DFT results

| Formula | Symmetry | Method | Computed minimum direct energy gap [eV] |
|---|---|---|---|
| UCa$_{2}$Li$_{3}$S$_{6}$ | C2/m, no. 12 | hybrid DFT (HSE06) | 2.97 |